Calculated properties

Compound & Space group & Functional & Result \\
\hline
cubic zirconium(IV) nitride & No. 220 & GGA-PBEsol & cell volume V 436.7 Å³; number of atoms in the cell 28 \\
tetragonal FrLiCuPo$_{2}$ & No. 119 & r2SCAN+D3(BJ)-ATM+SOC & cell volume V (10 atoms) 323.0 Å³; volume per atom 32.30 Å³ \\